Pb6 S2 Se3 Te1 (space group Amm2) was studied in PET-MAD-S 1.6 (machine-learned potential) (remark: doubtful: the cell and its end members may not have kept one structure), where its energy of mixing from Pb3SSe2 and Pb3STe2 in the I4/mmm structure equals 13.27 meV/atom.